## ScAgNiGa (space group P63mc)
PBEsol+DMFT results
electronic heat capacity coefficient γ: 6.356 mJ/(mol K²)

## NiAg4Al5 intermetallic (space group P3m1)
PBEsol+DMFT results
electronic heat capacity coefficient γ: 7.71 mJ/(mol K²)

## 2H-VTe2 (space group P63/mmc)
PBEsol+DMFT results
electronic heat capacity coefficient γ: 21.075 mJ/(mol K²)

## V4NO (space group I41md)
PBEsol+DMFT results
electronic heat capacity coefficient γ: 13.530 mJ/(mol K²)

## TiCrMo2C2N2 (space group P-3m1)
PBEsol+DMFT results
electronic heat capacity coefficient γ: 15.504 mJ/(mol K²)

## fct CoPt
PBEsol+DMFT results
electronic heat capacity coefficient γ: 36.74 mJ/(mol K²)

## Ti2W3 intermetallic (space group R-3m)
PBEsol+DMFT results
electronic heat capacity coefficient γ: 14.415 mJ/(mol K²)

## Ba2RuCuN (space group P4/mmm)
PBEsol+DMFT results
electronic heat capacity coefficient γ: 5.385 mJ/(mol K²)

## SrVFeP2 (strontium vanadium iron phosphide) (space group I-4m2)
PBEsol+DMFT results
electronic heat capacity coefficient γ: 24.225 mJ/(mol K²)

## Co3Ni5 intermetallic (space group P4/mmm)
PBEsol+DMFT results
electronic heat capacity coefficient γ: 167.60 mJ/(mol K²)

## HfMo3C2N2 (space group P3m1)
PBEsol+DMFT results
electronic heat capacity coefficient γ: 6.976 mJ/(mol K²)

## PtNiGe2 (platinum nickel germanide) (space group P21/m), (010) surface, 5.4 Å thick layer
PBEsol+DMFT results
electronic heat capacity coefficient γ: 6.160 mJ/(mol K²)